Q: What does r2SCAN+rVV10 give for BaBi (C2/m)?
A: The E_hull is 59 meV per atom, the atomization energy per atom is 3.43 eV per atom, the N(EF) is 0.18 per eV per atom, the bare Sommerfeld coefficient is 0.84 mJ/(mol K²), the D_calc is 6.92 g/cm³ and the formation enthalpy with spin-orbit coupling is -1.048 eV per atom.

Q: What does r2SCAN+rVV10 give for Am2KCl8 (#2)?
A: The E_hull is 51 meV per atom, the atomization energy per atom is 3.67 eV per atom, the N(EF) is 0.21 per eV per atom, the bare Sommerfeld coefficient is 5.5 mJ/(mol K²), the D_calc is 4.16 g/cm³ and the formation enthalpy with spin-orbit coupling is -2.196 eV per atom.

Q: What does DFT-r2SCAN give for Rh2FeHf3 (#123)?
A: The E_hull is 33 meV per atom, the atomization energy per atom is 6.44 eV per atom, the N(EF) is 0.64 per eV per atom, the bare Sommerfeld coefficient is 9.06 mJ/(mol K²), the D_calc is 13.16 g/cm³ and the formation enthalpy with spin-orbit coupling is -0.672 eV per atom.

Task: estimate the DFT-r2SCAN result for Zn4AgHf (#123).
Answer: E_hull 69 meV per atom, atomization energy per atom 2.63 eV per atom, N(EF) 0.32 per eV per atom, bare Sommerfeld coefficient 4.62 mJ/(mol K²), D_calc 9.68 g/cm³ and formation enthalpy with spin-orbit coupling -0.110 eV per atom

Q: What does DFT-r2SCAN give for Co2ZnB (C2/m)?
A: The E_hull is 42 meV per atom, the atomization energy per atom is 4.41 eV per atom, the N(EF) is 0.54 per eV per atom, the bare Sommerfeld coefficient is 5.08 mJ/(mol K²) and the D_calc is 8.15 g/cm³.

Task: estimate the DFT-r2SCAN result for TiVW4 (C2/m).
Answer: E_hull 13 meV per atom, atomization energy per atom 6.94 eV per atom, N(EF) 0.82 per eV per atom, bare Sommerfeld coefficient 11.58 mJ/(mol K²), D_calc 14.93 g/cm³ and binding energy per atom relative to free atoms (SOC included) 6.68 eV per atom

Q: What does DFT-r2SCAN give for Gd7O12 (#148)?
A: The E_hull is 99 meV per atom, the atomization energy per atom is 6.62 eV per atom, the N(EF) is 0.50 per eV per atom, the bare Sommerfeld coefficient is 22.2 mJ/(mol K²) and the D_calc is 7.70 g/cm³.

Q: What does DFT-r2SCAN give for Co5Ti7Zr (#44)?
A: The E_hull is 147 meV per atom, the atomization energy per atom is 4.94 eV per atom, the N(EF) is 1.04 per eV per atom, the bare Sommerfeld coefficient is 31.7 mJ/(mol K²) and the D_calc is 6.31 g/cm³.

Task: estimate the DFT-r2SCAN result for AgPt6Cr (#123).
Answer: E_hull 22 meV per atom, atomization energy per atom 5.23 eV per atom, N(EF) 0.97 per eV per atom, bare Sommerfeld coefficient 18.32 mJ/(mol K²), D_calc 18.17 g/cm³ and formation enthalpy with spin-orbit coupling -0.160 eV per atom

Task: estimate the DFT-r2SCAN result for Ni12SiB5 (#71).
Answer: E_hull 31 meV per atom, atomization energy per atom 5.38 eV per atom, N(EF) 0.50 per eV per atom, bare Sommerfeld coefficient 21.2 mJ/(mol K²) and D_calc 8.04 g/cm³

Q: What does DFT-r2SCAN give for WCrB (Pnma)?
A: The E_hull is 17 meV per atom, the atomization energy per atom is 6.17 eV per atom, the N(EF) is 0.59 per eV per atom, the bare Sommerfeld coefficient is 4.20 mJ/(mol K²), the D_calc is 12.79 g/cm³ and the formation enthalpy with spin-orbit coupling is -0.280 eV per atom.

Task: estimate the DFT-r2SCAN result for PdRh2Y2 (#127).
Answer: E_hull 74 meV per atom, atomization energy per atom 5.43 eV per atom, N(EF) 0.35 per eV per atom, bare Sommerfeld coefficient 4.10 mJ/(mol K²) and D_calc 8.29 g/cm³

Task: estimate the DFT-r2SCAN result for GaInYLa (#216).
Answer: E_hull 113 meV per atom, atomization energy per atom 3.92 eV per atom, N(EF) 0.45 per eV per atom, bare Sommerfeld coefficient 4.28 mJ/(mol K²) and D_calc 6.37 g/cm³

Q: What does r2SCAN+rVV10 give for Na2RbTe4 (#15)?
A: The E_hull is 73 meV per atom, the atomization energy per atom is 2.60 eV per atom, the N(EF) is 0.34 per eV per atom, the bare Sommerfeld coefficient is 5.53 mJ/(mol K²), the D_calc is 4.49 g/cm³ and the formation enthalpy with spin-orbit coupling is -0.730 eV per atom.

Task: estimate the DFT-r2SCAN result for PtPdTi6 (#200).
Answer: E_hull 2 meV per atom, atomization energy per atom 5.25 eV per atom, N(EF) 0.79 per eV per atom, bare Sommerfeld coefficient 14.88 mJ/(mol K²), D_calc 7.62 g/cm³ and formation enthalpy with spin-orbit coupling -0.520 eV per atom

Q: What does DFT-r2SCAN give for Rh4BaSi4 (#87)?
A: The E_hull is 50 meV per atom, the atomization energy per atom is 5.58 eV per atom, the N(EF) is 0.36 per eV per atom, the bare Sommerfeld coefficient is 7.74 mJ/(mol K²) and the D_calc is 7.00 g/cm³.

Task: estimate the DFT-r2SCAN result for Sn4Au2Ba3 (#12).
Answer: E_hull 4 meV per atom, atomization energy per atom 3.66 eV per atom, N(EF) 0.51 per eV per atom, bare Sommerfeld coefficient 10.80 mJ/(mol K²), D_calc 7.08 g/cm³ and formation enthalpy with spin-orbit coupling -0.780 eV per atom

Task: estimate the DFT-r2SCAN result for Sn2FeLa (#2).
Answer: E_hull 134 meV per atom, atomization energy per atom 4.19 eV per atom, N(EF) 0.38 per eV per atom, bare Sommerfeld coefficient 3.56 mJ/(mol K²), D_calc 7.17 g/cm³ and formation enthalpy with spin-orbit coupling -0.412 eV per atom

Q: What does DFT-r2SCAN give for BaIrPdAs2 (I-4m2)?
A: The E_hull is 92 meV per atom, the atomization energy per atom is 4.52 eV per atom, the N(EF) is 0.71 per eV per atom, the bare Sommerfeld coefficient is 8.35 mJ/(mol K²), the D_calc is 8.79 g/cm³ and the formation enthalpy with spin-orbit coupling is -0.718 eV per atom.

Q: What does DFT-r2SCAN give for AuMoV14 (#123)?
A: The E_hull is 0.0 meV per atom, the atomization energy per atom is 4.72 eV per atom, the N(EF) is 0.96 per eV per atom, the bare Sommerfeld coefficient is 36.3 mJ/(mol K²), the D_calc is 7.64 g/cm³ and the formation enthalpy with spin-orbit coupling is -0.076 eV per atom.

Task: estimate the DFT-r2SCAN result for Sn4Ir3RhBa2 (#115).
Answer: E_hull 6 meV per atom, atomization energy per atom 4.93 eV per atom, N(EF) 0.65 per eV per atom, bare Sommerfeld coefficient 15.3 mJ/(mol K²), D_calc 10.18 g/cm³ and formation enthalpy with spin-orbit coupling -0.520 eV per atom

Q: What does r2SCAN+rVV10 give for In12Sn2Bi7 (P-6)?
A: The E_hull is 104 meV per atom, the atomization energy per atom is 2.61 eV per atom, the N(EF) is 0.45 per eV per atom, the bare Sommerfeld coefficient is 22.1 mJ/(mol K²), the D_calc is 8.44 g/cm³ and the formation enthalpy with spin-orbit coupling is 0.074 eV per atom.

Q: What does DFT-r2SCAN give for AgMnS2 (Cm)?
A: The E_hull is 26 meV per atom, the atomization energy per atom is 3.60 eV per atom, the N(EF) is 0.24 per eV per atom, the bare Sommerfeld coefficient is 2.24 mJ/(mol K²) and the D_calc is 5.03 g/cm³.

Task: estimate the DFT-r2SCAN result for MgZn2-type Al2Hf.
Answer: E_hull 0.0 meV per atom, atomization energy per atom 5.03 eV per atom, N(EF) 0.28 per eV per atom, bare Sommerfeld coefficient 2.01 mJ/(mol K²), D_calc 7.53 g/cm³ and formation enthalpy with spin-orbit coupling -0.513 eV per atom
As measured, it has a density of 7.532 g/cm³ (X-ray).